IrPdTe6 (space group R-3, No. 148) / r2SCAN+rVV10 / energy above hull: 87 meV/atom / cohesive energy: 3.57 eV/atom / states at Fermi level: 0.49 per eV per atom / unenhanced Sommerfeld coefficient: 9.28 mJ/(mol K²) / density: 8.74 g/cm³ / formation energy with spin-orbit coupling: -0.184 eV/atom